Computed values

A F–Mg defect pair (FO–MgTi) in anatase titania was studied in r2SCAN meta-GGA, where its metastable acceptor ionization energy (-/0) equals 0.17 eV.

Within r2SCAN meta-GGA, ordered Ga0.75Al0.25P [P-43m] is found to have a dominant Raman mode frequency of 353 cm^-1, a strongest Raman peak area as % of total spectral area of 72, a Raman efficiency (strongest line) of 520 ×10⁻⁹ per cm per sr, a differential Raman cross section per unit volume summed over all lines of 720 ×10⁻⁹ per cm per sr and a ⟨ε∞⟩ of 8.84.

Mg incorporated on the Ga sublattice (MgGa) in paracelsian-type SrGa2Si2O8 (crystallographic site 4e, x/a = 0.43, y/b = 0.07, z/c = 0.73) was studied in HSE06 hybrid DFT, where its acceptor ionization energy (-/0) equals 1.17 eV and its trap depth Ec − Et (-/0) equals 4.80 eV.

Ga3AlSb2As2 [Fmm2] was studied in HSE06 hybrid DFT, where its computed min. direct gap equals 0.826 eV, its hole effective mass (harmonic mean over directions) equals 0.127 m_0, its Hill shear modulus equals 39.34 GPa, its Young's modulus E in the Hill approximation equals 97.43 GPa, its Poisson's ratio (Hill) equals 0.238 and its HV (empirical estimate) equals 5.941 GPa.